First-principles data

Mg2CdZn2Se5 (I-4m2); MACE-MPA-0 (machine-learned potential); unit cell volume 526.5 Å³; number of atoms in the cell 20
face-centered cubic cobalt; LDA; unit cell volume (4 atoms) 40.67 Å³; volume per atom 10.17 Å³
rhombohedral Ba2IrNiZn6 (#166); PET-OMat-S (machine-learned potential); unit cell volume (hexagonal axes) 669.6 Å³; number of atoms in the cell 30
tetragonal HfPtPd2 (#139); PBEsol; unit cell volume (Z = 2) 125.6 Å³
rock-salt NaBr (Fm-3m); PET-MAD (a learned potential that was trained on r²SCAN), at its own relaxed structure and not DFT's; unit cell volume (8 atoms) 210.6 Å³
trigonal Cs2NaFeI6 (#164); LDA; unit cell volume 367.9 Å³; number of formula units Z 1; volume per atom 36.79 Å³
MgGe2 (R-3m); HSE06; unit cell volume (hexagonal axes, Z = 3) 188.4 Å³
tetragonal Co3Al (#139); HSE06 (remark: doubtful); unit cell volume 95.67 Å³; number of atoms in the cell 8; volume per atom 11.96 Å³
Na2Mo2O5(SeO3)2 (C2/c); HSE06; unit cell volume (68 atoms) 934.3 Å³
monoclinic NaAuPbTe2 (#13); optB86b-vdW; unit cell volume (10 atoms) 316.7 Å³
tetragonal Sr6Bi3O2 (#139); r²SCAN+rVV10; unit cell volume 674.7 Å³; number of formula units Z 2; volume per atom 30.67 Å³
trigonal ordered In0.5Ga0.5As (#156); r2SCAN; unit cell volume (12 atoms) 307.3 Å³